First-principles data

At the DFT-r2SCAN level, cubic elpasolite Cs$_{2}$NaTmCl$_{6}$ shows a cell volume V (Z = 4) of 1218 Å³.

According to DFT-r2SCAN, Mg$_{4}$In$_{2}$N (magnesium indium nitride) (I4$_{1}$/amd, no. 141) has a cell volume V (Z = 4) of 508.2 Å³ and a volume per atom of 18.15 Å³.

At the DFT-r2SCAN level, Ca$_{2}$MnPd$_{7}$P$_{3}$ (calcium manganese palladium phosphide) (I$\bar{4}$m2, no. 119) shows a cell volume V of 437.6 Å³ and a number of formula units Z of 2.

At the rev-vdW-DF2 level, YAsTe (P4/nmm, no. 129) shows a cell volume V (Z = 2) of 149.0 Å³.

At the DFT-PBEsol level, L12 Pd$_{3}$Pt (Pm$\bar{3}$m, no. 221) shows a cell volume V (4 atoms) of 58.78 Å³.

At the PET-OMAD-S (machine-learned potential) level, PbSnO$_{3}$ (lead tin oxide) (P4mm, no. 99) shows a cell volume V of 68.67 Å³, a number of formula units Z of 1 and a volume per atom of 13.73 Å³.

According to DFT-r2SCAN, InSi (Cmcm) has a cell volume V (8 atoms) of 173.3 Å³ and a volume per atom of 21.66 Å³.

According to SevenNet-0 (machine-learned potential), VAl$_{2}$Mo$_{2}$C$_{5}$ (vanadium aluminum molybdenum carbide) (R3m, no. 160) has a cell volume V (hexagonal axes) of 304.2 Å³ and a number of atoms in the cell of 30.

According to DFT-PBE, GaAl$_{2}$SbAs$_{2}$ (I$\bar{4}$m2, no. 119) has a cell volume V of 309.6 Å³, a number of atoms in the cell of 12 and a volume per atom of 25.80 Å³.

According to DFT-PBEsol, Zr5Cu2In (I4/mmm) has a cell volume V (Z = 2) of 305.4 Å³ and a volume per atom of 19.09 Å³.

At the DFT-PBE level, Ga$_{2}$(HPO$_{3}$)$_{3}$ (P1, no. 1) shows a cell volume V (17 atoms) of 286.6 Å³ and a volume per atom of 16.86 Å³.

At the DFT-PBEsol level, ZrTaSi$_{2}$ (zirconium tantalum silicide) (P4/mmm, no. 123) shows a cell volume V of 70.76 Å³ and a number of formula units Z of 1.